With MACE-MPA-0 (machine-learned potential), we obtain for InB3AsPSb2 (I212121, no. 24) a volume of the conventional unit cell of 609.8 Å³ and a number of atoms in the cell of 32.

Calculations on YGaO3 (R3c, no. 161) with r2SCAN yield a volume of the conventional unit cell (hexagonal axes) of 335.8 Å³ and a number of atoms in the cell of 30.